DFT results

Mg₂AlO₂(BO₃) (Pbam, orthorhombic), ion: Mn2+ / r2SCAN+U, scaled to measurement / Mn²⁺ emission energy (r2SCAN+U): 1.55 eV
orthorhombic CaBi₂Ta₂O₉ / r2SCAN+U, scaled to measurement / Mn²⁺ emission energy (r2SCAN+U): 2.03 eV
scheelite-type CaZnF₄, ion: Mn2+, site: Ca / r2SCAN+U, scaled to measurement / Mn²⁺ emission energy (r2SCAN+U): 2.57 eV
Mg2SnS4 (Pnma) / r2SCAN+U, scaled to measurement / Mn²⁺ emission energy (r2SCAN+U): 1.69 eV